[r2SCAN+rVV10] Cs2CeCl8 (C2/m, monoclinic): unit-cell volume = 757.0 Å³, number of formula units Z = 2
[r2SCAN+D3(BJ)] Mg2V2I3Br5 (Cm, monoclinic) (remark: not the ground state): unit cell volume (24 atoms) = 697.7 Å³, volume per atom = 29.07 Å³
[r2SCAN meta-GGA] tetragonal calcium titanate perovskite: unit cell volume (20 atoms) = 223.6 Å³
[r2SCAN+rVV10] LaMg2AsS5 (P-1, triclinic): unit cell volume (18 atoms) = 373.9 Å³
[r2SCAN meta-GGA] Sc2Ir2O7 (Fd-3m, cubic): unit-cell volume = 957.4 Å³, number of atoms in the cell = 88
[vdW-DF-C09] InBN2 (P3m1, trigonal): unit cell volume = 42.35 Å³, number of atoms in the cell = 4
[MACE-MPA-0 (machine-learned potential)] B8As3PSb4 (I-4m2, tetragonal): cell volume V (Z = 2) = 503.9 Å³
[DFT-LDA] ordered Hg0.5Zn0.5S (R3m, rhombohedral): conventional cell volume (hexagonal axes) = 257.1 Å³, number of atoms in the cell = 12